BeS4Zn3 (space group R3m)
functional: BSE on r²SCAN
S K-edge XLD: 0.09 Mb
redshift of the first sulfur K-edge peak from the conduction band onset by the Bethe-Salpeter equation: -0.6 eV